DFT (r2SCAN) gives Ga3AsSeS2 (space group Cm) (remark: doubtful: it includes the strain energy of another functional's geometry) an energy of formation of -0.12 eV/atom. hybrid DFT (HSE06) gives LiCuAs2 (space group Pna21) a volume of 17.7 Å³/atom. hybrid DFT (HSE06) predicts that MgAg2MnO4 (space group P2/m) (-0.75% biaxial strain in the (001) plane) has a net moment of 0.38 μB/atom. r²SCAN and r²SCAN+rVV10 gives SrAl2Se2S2 (space group Cccm) an electronic permittivity of 4.61, an ionic permittivity of 3.66, a refractive index of 2.15, a birefringence of 0.172, a reflectance below the gap of 0.133 and an electronic polarisability of 22.8 Å³ per formula unit. r²SCAN+SOC gives Rb2CuBrCl3 (space group Aea2) an orbital moments (spins along c, Cu) of 0.029 μB, an orbital moments (spins along c, Br) of 0.001 μB, an orbital moments (spins along b, Cu) of 0.043 μB and an orbital moments (spins along b, Br) of 0.011 μB. hybrid DFT (HSE06) gives rhombohedral BiAlO3 (space group R3c) a lattice constant a of 5.365 Å, a lattice constant c of 13.36 Å, a density of 8.495 g/cm³, a mean distance to the nearest neighbour of 1.947 Å, a shortest distance from Bi to its first shell of neighbours of 2.265 Å and a longest distance from Bi to its first shell of neighbours of 2.550 Å. In the lab, it shows a = 5.375, c = 13.393 Å (trigonal) and a density of 8.201 g/cm³ (perovskite, from unit-cell volume). DFT (r2SCAN) predicts that Fe7Co4Ga (space group C2/m) has a largest atomic moment of 2.98 μB, a magnetisation of 2.17 T, a size of the spin polarisation at Fermi level of 1 % and a lead of parallel spins over the best other order of 159 meV per magnetic atom. r²SCAN+U+rVV10 gives Np2VCl8 (space group C2/m) a band centre from the valence band top (filled shells, Cl 3p) of -3.92 eV. r²SCAN+U gives CoTaWO6 (space group P42nm) an electrons per atom (filled shells, Co 3d) of 7.2, a band centre from the valence band top (filled shells, Co 3d) of -3.22 eV, an electrons per atom (filled shells, Ta 5d) of 2.3, a band centre from the valence band top (filled shells, Ta 5d) of -5.47 eV, an electrons per atom (filled shells, W 5d) of 3.2 and a band centre from the valence band top (filled shells, W 5d) of -4.82 eV. r²SCAN+U gives mullite-type Bi2Fe2Ga2O9 a sizes of spin moments (with spin-orbit coupling, Fe) of 3.98 μB. r²SCAN+U gives AcZnPuO6 (space group P312) an energy above hull of 90 meV/atom and a density of 7.73 g/cm³. r²SCAN with HSE06 band edges predicts that Va_{Ca} in brownmillerite Ca2Al2O5 (remark: further charges may be stable) has a unpaired electrons (charge -1) of 1 and a unpaired electrons (charge -2) of 0.00. DFT (r2SCAN) gives Ru4AlSi3 (space group I4/mmm) a width of hyperbolic range of 0.00 eV and a mean interband ε2 from 800 to 2500 nm of 3.8. r²SCAN+SOC gives CoNi2Pt9 (space group P4/mmm) a magnetic anisotropy constant of 1.37 MJ/m³, a magnetic anisotropy energy of 0.49 meV per magnetic atom, a magnetic anisotropy field of 7.7 T, a magnetic hardness parameter of 2.95, a bound on the energy product of 39 kJ/m³ and a spin magnetisation of 0.44 T. DFT (r2SCAN) gives Cu2ZnIn2Se4S (space group Cm) a density of 5.443 g/cm³, a mean distance to the nearest neighbour of 2.410 Å, a lattice constant a of 21.07 Å, a lattice constant b of 4.061 Å, a lattice constant c of 5.701 Å and a β of the conventional cell of 105.7 °. optB88-vdW predicts that Ti2Rh2AsP (space group P-4m2) has an elastic constant C13 of 136.6 GPa, an elastic constant C33 of 210.9 GPa, an elastic constant C44 of 70.77 GPa, a Poisson's ratio (Hill average) of 0.348, a longitudinal speed of sound in a polycrystal of 5.870 km/s and a transverse speed of sound in a polycrystal of 2.834 km/s. DFT (r2SCAN) predicts that Mg2Ir2B (space group Cmmm) has a field gradient Vzz (Mg) of -0.84 ×10²¹ V/m², a field gradient's asymmetry (Mg) of 0.26, a quadrupole coupling size (Mg) of 4.04 MHz, a highest NQR line (Mg) of 1.20 MHz, a field gradient Vzz (B) of 2.13 ×10²¹ V/m² and a field gradient's asymmetry (B) of 0.22. DFT (r2SCAN) predicts that Rh2HfSi (112) (space group Cmcm) has a surface energy of 2.02 J/m2. DFT (r2SCAN) predicts that double perovskite Ca2ScSbO6 has a field gradient Vzz (Ca) of -2.43 ×10²¹ V/m², a field gradient's asymmetry (Ca) of 0.09, a quadrupole coupling size (Ca) of 2.40 MHz, a highest NQR line (Ca) of 0.513 MHz, a field gradient Vzz (Sc) of -0.56 ×10²¹ V/m² and a field gradient's asymmetry (Sc) of 0.90. r²SCAN+rVV10 with HSE06 band edges gives Ca_{i} in Ca5MgTe6 (space group C2/m) (remark: further charges may be stable) a transition level above valence band (+2/+1) of 2.26 eV, a transition level below conduction band (+2/+1) of 0.11 eV, a transition level above valence band (+1/0) of 2.35 eV and a transition level below conduction band (+1/0) of 0.03 eV. DFT-PBEsol predicts that Ta5CN4 (space group R-3m) has an energy of formation of -1.01 eV/atom. hybrid DFT (HSE06) predicts that Mg2OSe (space group Pmmn) has a theoretical least direct gap of 3.62 eV and a theoretical band gap with spin-orbit coupling of 3.55 eV. r²SCAN shifted to the HSE06 gap predicts that K2PbSc2O6 (space group C2/m) has an onset of direct absorption at 1 per μm of 3.97 eV, a theoretical onset above band gap of 0.13 eV, an onset of direct absorption at 10 per μm of 4.17 eV, a direct absorption at 589 nm of 0.00 per μm and an efficiency of an ideal solar cell 0.5 μm thick by direct absorption of 0.0 %. r²SCAN+rVV10 with HSE06 band edges gives Te vacancy in CdAlSbTe (space group R3m) (in the growth that favours it most) (remark: further charges may be stable) a formation energy with Fermi level at valence band top (charge +2) of 0.99 eV, a formation energy with Fermi level at valence band top (charge +1) of 1.73 eV, a formation energy with Fermi level at valence band top (charge 0) of 1.44 eV, a formation energy with Fermi level at valence band top (charge -1) of 2.78 eV, a formation energy with Fermi level at valence band top (charge -2) of 4.06 eV and a formation energy with Fermi level at valence band top (charge -3) of 6.44 eV.